First-principles data

Compound & Space group & Method & Remark & Result \\
\hline
yttrium(III) hydride & P6₃/mmc & r²SCAN+rVV10 & - & total magnetic moment 0.00 μB/formula unit \\
FeIrAl₂ & I4/mmm & r2SCAN & - & total moment μ_tot 0.9 μB per formula unit \\
Pr₂Co₃CuB₄ & C222 & PBEsol & another spin order may be lower & total magnetic moment 4.30 μB/formula unit \\
PrRhAl & Pnma & r2SCAN & 4f moments left out & magnetic moment per formula unit 0.00 μB \\
CsTi₂Se₂ & I4/mmm & r2SCAN & - & magnetic moment 0.00 μB per formula unit \\
TlTi₅Se₈ & C2/m & r2SCAN & - & total spin moment 3.93 μB/formula unit \\
UPdPt₆ & P4/mmm & r2SCAN & - & magnetic moment 0.00 μB/formula unit \\
CoOsP6 & C2/m & PBE & - & total spin moment per formula unit 0.00 μB \\
PbHg₃Ti₄O₁₂ & R3̄ & r²SCAN+rVV10 & - & net moment per formula unit 0.00 μB \\
NbVCo₂Sb₂ & P4̄m2 & rSCAN & another spin order may be lower & total magnetic moment per formula unit 2.00 μB \\
RuCoNi & Pmm2 & r2SCAN & another spin order may be lower & magnetic moment per formula unit 2.57 μB \\
MnCr₂B₄ & Immm & PBEsol & other calculations of this phase find no net moment & net moment per formula unit 1.22 μB \\